r²SCAN+DMFT at 600 K with a fixed double counting gives tetragonal Fe2NbScSiP in P4/nmm (double counting: fixed, bands: r2scan, kelvin: 600) a DMFT magnetic-ion character of the band-edge states (lesser of the two edge values, 0 if there is no gap or a broad band defines it) of 0.00 %. r²SCAN with HSE06 band edges predicts that Si on Ga's site in Ba2Ga6O11 in Pnnm (site 8h at 0.11 0.29 0.21) has a (+/0) CTL above the VBM of 4.51 eV and a donor ionization energy (+/0) of 0.03 eV.